DFT results

formula	symmetry	system	method	remark	result
La3Y2Sn3	P6_3/mcm	neutral native Y interstitial (Y(i)), supercell size: 32 atoms	HSE06	-	density of electronic states g(E) within roughly 0.4 eV on either side of the Fermi level 0.706 states/eV per atom
Pd7Se2 (001)/LiCoO2 (10-14) contact	-	-	r2SCAN+rVV10 with HSE06 band edges	this method failed a lab check: a barrier's change between two metals on one substrate	Schottky barrier Φ_n 2.02 eV; Schottky barrier Φ_p 2.23 eV
Ti3Ni2RhGa3	P-62m	-	r²SCAN	-	worst-axis resistivity scaling figure of merit ρ_0 × λ 77.1 ×10⁻¹⁶ Ω m²; spin polarization P of the electric current 21 %
WFeP	Pnma	-	r²SCAN	-	density of states at the Fermi level 0.43 per eV per atom
Ca2LaSnN	P4/mmm	-	r²SCAN	-	interband part of Im ε(ω) at a photon energy of 0.5 eV 12; interband part of Im ε(ω) at a photon energy of 0.75 eV 10; interband part of Im ε(ω) at a photon energy of 1 eV 8.9; interband part of Im ε(ω) at a photon energy of 1.25 eV 8.2; interband part of Im ε(ω) at a photon energy of 1.5 eV 7.8; interband part of Im ε(ω) at a photon energy of 2 eV 8.6
ScSCl	Pmmn	-	r2SCAN+rVV10	-	net spin moment 0.0 μ_B/atom
Pb2ZrTiO6 (PZT 50/50)	Cm	N dopant on an O site (N(O)) (next to 2 Zr), 1 out of 18	optPBE-vdW	doubtful: it includes the strain energy of another functional's geometry	energy of substitution 5.3 eV
Na2NiCrF7	Imma	neutral F vacancy (V(F)) (next to 1 Cr), supercell size: 44 atoms	r2SCAN+rVV10	not the ground state	calculated largest spacing between adjacent energy levels near the Fermi level 1.423 eV; calculated highest occupied to lowest unoccupied eigenvalue gap 1.423 eV
BaPb2Ti2O7	R32	-	r²SCAN	-	energy above the ground-state hull 74 meV/atom; cohesive energy 5.69 eV per atom; mass density 5.48 g/cm³; heat of formation with spin-orbit effects included -2.575 eV per atom
Ba3MnRu2O9	P-3m1	-	HSE06	-	size of the largest magnetic moment inside any manganese atomic sphere 4.14 Bohr magnetons; size of the largest magnetic moment inside any ruthenium atomic sphere 1.47 Bohr magnetons; size of the largest magnetic moment inside any oxygen atomic sphere 0.15 Bohr magnetons
CsAg3Cd4F12	Im-3	-	r2SCAN shifted to the HSE06 gap	-	refractive index n (λ → ∞) 1.62; clamped-ion dielectric permittivity ε(∞) 2.61; refractive index at a wavelength of 589 nm 1.63; V_d 46; direct absorption onset at α = 1 μm⁻¹ 4.17 eV; calculated absorption threshold measured from the band-gap energy 1.08 eV
K5Pu3O12	P-62m	-	r²SCAN	-	shear modulus μ 26.1 GPa; Young's modulus (Y) 66.5 GPa; Poisson's ratio σ 0.28; mass density 5.46 g/cm³; bulk modulus −V(∂P/∂V) 45.7 GPa; elastic anisotropy (universal index) 1.7
HfVBr6	P-31m	-	r2SCAN+U+rVV10	-	vibrational free energy at 50 K 22 meV/atom; vibrational free energy at 100 K 15 meV/atom; vibrational free energy at 200 K -12 meV/atom; vibrational free energy at 298 K -50 meV/atom; vibrational free energy at 600 K -212 meV/atom; vibrational free energy at 1000 K -486 meV/atom
SrGeIrO6	P-31c	calculated at 300 K	r²SCAN	-	phonon thermal conductivity in the a direction inside one 100 nm grain 5.7 W/(m K); intragranular κ_lat along the b axis (grain size 100 nm) 5.7 W/(m K); c-axis lattice thermal conductivity of a single 100 nm grain 2.5 W/(m K)
Lu2Co(SO4)2(TeO3)2	P-1	-	r2SCAN+U	-	C44 34.5 GPa; C55 29.4 GPa; C66 34.1 GPa; C14 -16.4 GPa; C15 -7.4 GPa; C16 4.1 GPa
Ga7AlAs8	F-43m	-	r²SCAN	-	mean linear expansion coefficient α at 100 K 2.7 ×10⁻⁶ K⁻¹; mean linear expansion coefficient α at 200 K 5.4 ×10⁻⁶ K⁻¹; mean linear expansion coefficient α at room temperature 6.3 ×10⁻⁶ K⁻¹; mean linear expansion coefficient α at 400 K 6.6 ×10⁻⁶ K⁻¹; mean linear expansion coefficient α at 500 K 6.8 ×10⁻⁶ K⁻¹; mean linear expansion coefficient α at 700 K 6.9 ×10⁻⁶ K⁻¹